Calculated properties

crystal & space group & theory & DOS at EF [per eV per atom] \\
\hline
Ag3As2Se4 & C2/c, monoclinic & r2SCAN & 0.28 \\
Ba2MgIn4Al3 & P-4m2, tetragonal & r2SCAN & 0.25 \\
RhCu5 & C2/m, monoclinic & r2SCAN & 0.41 \\
Hf2GaAs3 & P-4m2, tetragonal & r2SCAN & 0.28 \\
Sc5AgIn4 & P4/mmm & r2SCAN & 0.61 \\
Ce2ThSi6 & P6/mmm, hexagonal & r2SCAN & 0.66 \\
TiNb2Mn & I4/mmm, tetragonal & r2SCAN & 0.77 \\
Sc11Ir4 & Fm-3m, cubic & r2SCAN & 0.85 \\
CrNiPt & Imm2, orthorhombic & r2SCAN & 0.90 \\
Hf2Sb & I4/mmm, tetragonal & r2SCAN & 0.49 \\
Y6AuSe2S3 & C2/m, monoclinic & r2SCAN & 0.37 \\
Ta2NbFe8Al & P3m1 & r2SCAN & 0.67 \\
V3CAs & Cmcm, orthorhombic & r2SCAN & 0.66 \\
HgGeSe & P2_1/m, monoclinic & r²SCAN+rVV10 & 0.092 \\
Ag5Br5F2 & C2/m, monoclinic & r2SCAN & 0.34 \\
Ti3Fe4Ge2Si2 & Immm, orthorhombic & r2SCAN & 0.35 \\
Tc2N & P6_3/mmc, hexagonal & r2SCAN & 0.46 \\
CeAg2UO2Se2 & P4mm, tetragonal & r2SCAN & 0.24 \\
Ti2RhPd & P4/mmm & r2SCAN & 0.88 \\
V3Ru4Ge & R-3m, rhombohedral & r2SCAN & 0.74 \\
Zr2CoAu & P4/mmm, tetragonal & r2SCAN & 0.81 \\
ZrMn3Pt12 & P4/mmm, tetragonal & r2SCAN & 0.68 \\
Y2Ni3CuSn4 & P-4m2, tetragonal & r2SCAN & 0.41 \\
Zr2Fe2Ga & P4/mbm, tetragonal & r2SCAN & 0.83 \\